DFT results

the Al2CS(11-20) surface [#160] (film 5.1 angstroms in thickness) was studied in DFT (PBEsol), where its surface EA equals 4.4 eV.
A sheet of BaSb2Te4 was studied in rVV10, where its EA equals 4.8 eV.
Within HSE06 hybrid DFT, a sheet of HfSn3S6Se2 is found to have an EA of 5.6 eV.
Within r²SCANh+D4, N substituting for O in a sheet of thallous oxide (substitution level 1/12) is found to have an EA of 3.8 eV.
Within DFT (PBEsol), the HfSiC2(11-20) surface [#156] (film 10.1 angstroms in thickness) is found to have a surface EA of 2.5 eV.
A (11-20) film of MgSnAs2 (ca. 9 Å thick, in the ordered crystal's own setting, outermost As sites occupied by P) was studied in DFT (PBE), where its EA equals 4.5 eV.
Within r2SCAN meta-GGA, a sheet of 1T-hafnium disulphide [#164] (1-layer slab) is found to have a surface EA of 5.1 eV.
A sheet of chromium sulfur bromide [#59] (2 monolayers) was studied in DFT-LDA, where its surface EA equals 5.8 eV.